Computed values

InKBr2 [R-3m, No. 166] was studied in r²SCAN+rVV10, where its mass density equals 3.68 g/cm³, its energy relative to the most stable decomposition products equals 46 meV/atom and its atomization energy per atom equals 2.95 eV/atom.